Compound & Space group & System & Theory & Remark & Result \\
\hline
ZnAl$_2$Se$_3$S & P1 & - & r²SCAN & signs depend on the cell's orientation & piezoelectric stress coefficient (e21) 0.01 C/m²; piezoelectric stress coefficient (e22) 0.01 C/m²; piezoelectric stress coefficient (e23) 0.02 C/m²; piezoelectric stress coefficient (e24) -0.01 C/m²; piezoelectric stress coefficient (e25) -0.10 C/m²; piezoelectric stress coefficient (e26) 0.00 C/m² \\
LuRu3B2 & P6/mmm & - & r²SCAN & - & elastic constant (C11) 379 GPa; elastic constant (C12) 198 GPa; elastic constant (C13) 149 GPa; elastic constant (C33) 441 GPa; elastic constant (C44) 127 GPa \\
BaYSe$_2$F & P4/mmm & (001) biaxial strain, ε$_∥$ = -3%, ε$_⊥$ = 0 & BEEF-vdW & - & energy relative to the unstrained cell 24.44 meV/atom; mean in-plane stress, positive in tension -4.930 GPa \\
SrGaAlS4 & P4/nbm & at 600 K & r²SCAN & - & median speed (heat carriers along the worst direction) 1.7 km/s; median lifetime (heat carriers along the worst direction) 4.3 ps \\
GaNbS2 & P-6m2 & - & r²SCAN & - & volume 18.5 Å³/atom \\
gold(111) bonded to SrVO$_3$(110) (cubic perovskite structure) & - & - & r²SCAN+rVV10 & - & work of separation 0.79 J/m²; work of adhesion (at most twice the metal's surface energy) 0.79 J/m²; contact angle 111 degrees; spacing 2.22 Å \\
In$_2$AlN$_3$ & P3m1 & uniaxial strain ε = +1.5% along [0001] & PBEsol & - & calculated band gap 0.24 eV \\
Sc$_7$BCl$_{12}$ & R3 & - & r²SCAN & - & largest spin moment within a sphere 0.32 μB \\